compound	symmetry	system	theory	remark	result
ordered LiSr$_{0.5}$Ca$_{0.5}$Br$_{3}$	R3	-	r²SCAN+rVV10	-	E$_{f}$ -2.08 eV per atom
antifluorite dipotassium hexachloroplatinate	-	interstitial Li	r²SCAN+rVV10 with HSE06 band edges	further charges may be stable	number of unpaired electrons in the +1 charge state 0.00; number of unpaired electrons in the 0 charge state 1
LaPtIn5	P4/mmm	-	r²SCAN	-	avg. Bader vol. (La) 22.9 Å³; avg. Bader vol. (Pt) 25.6 Å³; avg. Bader vol. (In) 24.8 Å³
Zn$_{4}$MnO$_{5}$	Cm	-	HSE06	-	calculated lowest direct bandgap 1.91 eV
Cs2AgGdBr6	Fm-3m	-	r²SCAN+rVV10	-	avg. Bader vol. (Cs) 40.7 Å³; avg. Bader vol. (Ag) 19.1 Å³; avg. Bader vol. (Gd) 16.7 Å³; avg. Bader vol. (Br) 39.0 Å³
CuAl$_{2}$AsS$_{2}$	I$\bar{4}$m2	-	PBEsol	-	bulk elastic modulus 83 GPa
LaIr$_{2}$Ge$_{2}$	P4/nmm	-	r²SCAN	-	ρλ along the worst axis 44.6 ×10⁻¹⁶ Ω m²
orthorhombic Rh3CuB2	Ibam	-	r²SCAN	-	absorption cross section per unit volume of a small sphere in water from 400 to 700 nm 17 μm²/μm³; absorption cross section per unit volume of a small sphere in water from 700 to 1350 nm 5.1 μm²/μm³
Sr2Pd4ZnGe3	P-4m2	-	r²SCAN	-	g(E$_{F}$) 0.51 per eV per atom
Ba$_{2}$SbBr	R$\bar{3}$m	-	SevenNet-l3i5 (machine-learned potential)	-	mean atomic volume 41.3 A^3/atom
La4N2Se3	C2/c	holes	HSE06 with spin–orbit coupling	-	Seebeck coefficient α for a doping density of 1e+18/cm³ at 900 K 776 uV/K; Seebeck coefficient α for a doping density of 1e+19/cm³ at 900 K 578 uV/K; Seebeck coefficient α for a doping density of 1e+20/cm³ at 900 K 380 uV/K; Seebeck coefficient α for a doping density of 1e+21/cm³ at 900 K 185 uV/K
Hf$_{3}$Zr$_{3}$GeSb$_{2}$	P$\bar{6}$2m	-	r²SCAN	-	5d-projected local density of states at the Fermi level per eV per hafnium atom 0.32; 4d-projected local density of states at the Fermi level per eV per zirconium atom 0.37; 4s-projected local density of states at the Fermi level per eV per germanium atom 0.006; 4p-projected local density of states at the Fermi level per eV per germanium atom 0.041; 5s-projected local density of states at the Fermi level per eV per antimony atom 0.002; 5p-projected local density of states at the Fermi level per eV per antimony atom 0.044
Ac$_{2}$MnPuS$_{6}$	R$\bar{3}$	-	r²SCAN	-	conduction-band effective mass 5.70 m0
LiBiCdF$_{6}$	P$\bar{3}$1c	-	HSE06	-	calculated lowest direct bandgap 5.95 eV; calculated electronic band gap E$_{g}$ with SOC included 5.01 eV; calculated minimum direct band gap with spin-orbit coupling 5.19 eV
Pd$_{5}$Zn	Cmmm	-	r²SCAN	-	ε′(633 nm) -14; Im(ε) at 633 nm 18
La$_{2}$PtZn$_{7}$	P$\bar{4}$m2	-	r²SCAN	-	avg. Bader vol. (La) 22.8 Å³; avg. Bader vol. (Pt) 24.4 Å³; avg. Bader vol. (Zn) 17.6 Å³